Simulation summary

the study of doping limits (r2SCAN+rVV10, against HSE06's band edges) gives ZnCd₄Te₅ (space group R3m) an n-type doping limit below the conduction band minimum of -0.12 eV and a p-type doping limit above the VBM of -0.31 eV.
the study of doping limits (r2SCAN, against HSE06's band edges) gives half-Heusler yttrium platinum antimonide an n-type doping limit below the conduction band minimum of -0.54 eV.
the study of doping limits (r2SCAN, against HSE06's band edges) predicts that Pt2Sc2O7 (space group Fd-3m) has an n-type doping limit below the conduction band minimum of 0.68 eV and a p-type doping limit above the VBM of 0.14 eV.
the study of doping limits (r2SCAN, against HSE06's band edges) gives AlGa₃N₄ (space group Cm) an n-type doping limit below the conduction band minimum of -0.84 eV and a p-type doping limit above the VBM of 0.30 eV.
the study of doping limits (r2SCAN, against HSE06's band edges) predicts that GeW2O8 (space group P2/c) has an n-type doping limit below the conduction band minimum of 0.06 eV and a p-type doping limit above the VBM of 2.13 eV.
the study of doping limits (r2SCAN, against HSE06's band edges) predicts that NaGeN (space group P6₃mc) has an n-type doping limit below the conduction band minimum of 0.26 eV and a p-type doping limit above the VBM of -0.26 eV.